Q: What does r2SCAN meta-GGA give for BaAg2SnGe (space group P4/nmm)?
A: The plasma frequency is 4.85 eV, the rms Fermi velocity is 7.13 ×10⁵ m/s, the resistivity times mean free path is 15.4 ×10⁻¹⁶ Ω m², the lowest plasma frequency is 3.94 eV, the highest plasma frequency is 5.24 eV and the resistivity times mean free path along best axis is 13.1 ×10⁻¹⁶ Ω m².

Task: estimate the r2SCAN+rVV10 result for the yttrium zinc selenide Y$_4$ZnSe$_2$ (space group C2/m).
Answer: plasma frequency 2.79 eV, rms Fermi velocity 3.56 ×10⁵ m/s, resistivity times mean free path 24.4 ×10⁻¹⁶ Ω m², lowest plasma frequency 2.22 eV, highest plasma frequency 3.18 eV and resistivity times mean free path along best axis 19.8 ×10⁻¹⁶ Ω m²